[DFT (PBE)] ordered TaWMoAs2.5P0.5 (No. 8): unit cell volume = 397.6 Å³, number of atoms in the cell = 24
[r2SCAN+rVV10] WIn16Ga15Sb32 (No. 119): unit cell volume (Z = 2) = 4033 Å³
[r2SCAN meta-GGA] FeGaSi (No. 70): unit cell volume (48 atoms) = 638.4 Å³
[r2SCAN+rVV10] Rb2AgSbI6 (P-3): unit cell volume (10 atoms) = 408.2 Å³
[DFT-LDA] NaAgC2N2 (No. 166): unit cell volume (hexagonal axes) = 274.3 Å³, number of atoms in the cell = 18
[DFT-LDA] InHgBi2P2 (No. 6): unit cell volume = 145.2 Å³, number of atoms in the cell = 6
[PET-OMAD-S (machine-learned potential)] ZrAgGa (No. 187): unit cell volume = 53.40 Å³, number of atoms in the cell = 3, volume per atom = 17.80 Å³
[BLYP] TaZn (P4/nmm): unit cell volume = 69.90 Å³, number of atoms in the cell = 4
[r2SCAN+rVV10] CsAg4Cl7 (No. 71): unit cell volume = 587.3 Å³, number of atoms in the cell = 24, volume per atom = 24.47 Å³
[DFT (PBEsol)] MnF3 (manganic fluoride) (No. 221): unit cell volume (Z = 1) = 55.66 Å³
[HSE06 hybrid DFT] TaMo5 (No. 65): unit cell volume (Z = 2) = 189.5 Å³, volume per atom = 15.79 Å³
[PET-OMat-S (machine-learned potential)] Hf4C3N (No. 221): unit cell volume = 98.44 Å³, number of formula units Z = 1
[DFT (PBEsol)] La4Y4BiSb3 (I4mm): unit cell volume = 729.2 Å³, number of formula units Z = 2
[r2SCAN meta-GGA] PaUTi (P-3m1): unit cell volume (6 atoms) = 120.2 Å³
[DFT (PBE)] Tb2Co2Tl (No. 15): unit cell volume = 407.4 Å³, number of formula units Z = 4
[r2SCAN+rVV10] Si4B2O11 (No. 2): unit cell volume = 254.3 Å³, number of atoms in the cell = 17, volume per atom = 14.96 Å³
[MACE-MPA-0 (machine-learned potential)] Sn7S5Se2 (No. 12): unit cell volume (28 atoms) = 725.1 Å³, volume per atom = 25.90 Å³
[DFT (PBE)] Ca2PbCl6 (No. 164): unit cell volume (9 atoms) = 241.1 Å³
[r2SCAN+rVV10] LiAg3HfTe4 (P-43m): unit cell volume = 267.1 Å³, number of formula units Z = 1
[MACE-MPA-0 (machine-learned potential)] Ti4MoBi (No. 12): unit cell volume = 212.5 Å³, number of atoms in the cell = 12, volume per atom = 17.71 Å³
[r2SCAN meta-GGA] Sc2RuGe (P4/mmm): unit cell volume = 68.96 Å³, number of formula units Z = 1
[r2SCAN+rVV10] BiPd2Te3 (No. 156): unit cell volume = 149.3 Å³, number of formula units Z = 1
[r2SCAN meta-GGA] LaHg3 (No. 194): unit cell volume = 207.7 Å³, number of formula units Z = 2
[SevenNet-l3i5 (machine-learned potential)] NaCoOTe (R3m): unit cell volume (hexagonal axes) = 205.4 Å³, number of atoms in the cell = 12, volume per atom = 17.12 Å³
[rev-vdW-DF2] In3PBi2 (No. 156): unit cell volume (6 atoms) = 207.2 Å³
[MACE-MPA-0 (machine-learned potential)] ordered K0.5Na0.5LaSn2O6 (No. 139): unit cell volume = 548.1 Å³, number of atoms in the cell = 40
[DFT (PBEsol)] Mg2PtAg (Fm-3m): unit cell volume (16 atoms) = 262.0 Å³
[DFT (PBEsol)] CuCN2 (copper(II) cyanamide) (No. 194): unit cell volume (Z = 2) = 79.17 Å³
[DFT (PBEsol)] BaPb3S4 (No. 123): unit cell volume = 218.5 Å³, number of atoms in the cell = 8
[r2SCAN+U] Ba2FeCrO5 (No. 26): unit cell volume = 560.9 Å³, number of atoms in the cell = 36
[DFT-LDA] InAlAsSb (P3m1): unit cell volume = 110.6 Å³, number of formula units Z = 1, volume per atom = 27.66 Å³
[AM05] In3Al2BAs6 (No. 8): unit cell volume (Z = 2) = 578.9 Å³, volume per atom = 24.12 Å³